Calculated properties

crystal, symmetry, method, remark, result
Ca3Fe2O5Cl2, "I4/mmm, tetragonal", r2SCAN+U+rVV10, -, Fe–O nearest-neighbor distance 1.88 angstrom; Ca–O nearest-neighbor distance 2.40 angstrom; Fe–Cl nearest-neighbor distance 2.82 angstrom
CuAl2AsTe2, "I-4m2, tetragonal", PET-OMat-S (machine-learned potential), without LO-TO splitting, top zone-centre optical mode 353 cm-1